Simulation summary

| Compound | Symmetry | Case | Functional | Remark | Result |
|---|---|---|---|---|---|
| Ac2MgN2Br2 | I4/mmm | - | HSE06 | - | calculated direct band gap 2.13 eV; calculated SOC-corrected band gap 1.58 eV; calculated Eg^dir (with SOC) 2.09 eV |
| MoSeS/SnS vdW heterojunction | - | - | r2SCAN+rVV10 with HSE06 band edges | this method failed a lab check: barrier for holes | valence band offset Ev(SnS) − Ev(MoSeS) 1.01 eV |
| orthorhombic Mo5 Ta1 | #65 | +1% biaxial strain in the (001) plane | PBEsol | - | electronic DOS in a window of about ±0.2 eV centered on the Fermi energy 0.509 states/eV per atom; strain energy per atom 4.343 meV per atom; average in-plane stress (tensile positive) 4.153 GPa |
| tetragonal Br10 Fe1 La6 | #76 | - | r2SCAN+rVV10 | - | electron band mass 5.60 mₑ |
| monoclinic O3 V1 | #12 | - | r2SCAN+rVV10 | - | average self-force constant of V 625 N/m; average self-force constant of O 298 N/m |
| tetragonal La2 Ni3 Rh1 Sb4 | #115 | - | r2SCAN | - | cell volume per atom 20.7 A^3/atom |
| tetragonal Cr2 Li1 O8 Pa1 | #119 | - | r2SCAN shifted to the HSE06 gap | - | index of refraction at 589 nm for light polarized perpendicular to the c-axis 2.41; index of refraction for c-polarized light (589 nm) 2.42 |
| monoclinic magnesium fluoroborate | #12 | - | r2SCAN+rVV10 | - | modulus of elasticity in shear 24.0 GPa; Young's modulus 54.4 GPa; Poisson coefficient 0.13; D_calc 2.71 g/cc; B 18.2 GPa; universal anisotropy factor AU 3.9 |
| triclinic B1 Li3 O8 P2 | #2 | - | HSE06 | - | calculated direct band gap 8.28 eV; calculated SOC-corrected band gap 8.28 eV |
| rhombohedral RbIO3(11-20)/cubic AlAs(110) interface | - | - | r2SCAN+rVV10 | - | work of separation W_sep 0.70 J/m2; closest atomic contact across the interface 1.84 Å; interface dipole -1.80 eV |
| orthorhombic Li1 Mg14 Mn1 O16 | #47 | - | r2SCAN+U | - | E_above_hull 14 meV per atom; D_calc 3.68 g/cc |
| orthorhombic Ca3 F2 Sn1 | #63 | -0.8% biaxial strain in the (001) plane | PBEsol | without LO-TO splitting | highest-frequency Γ mode without LO–TO splitting 400 cm⁻¹ |
| orthorhombic Ge1 Se3 Ti1 | #62 | - | r2SCAN+rVV10 | - | absolute value of the nuclear quadrupole coupling constant of germanium 24.2 MHz; highest ν_NQR(Ge) 3.96 MHz |
| amorphous GeSbSe (atomic ratio Ge:Sb:Se = 13:46:41) | - | - | r2SCAN+rVV10 | a learned potential made the glass | material density 5.35 g/cc |
| scheelite-type CsRuO4 | #88 | - | r2SCAN | - | mh* (ab plane) 30 mₑ |
| tetragonal Ba1 Co2 Si2 | #139 | - | HSE06 | - | electronic DOS in a window of about ±0.2 eV centered on the Fermi energy 0.205 states/eV per atom |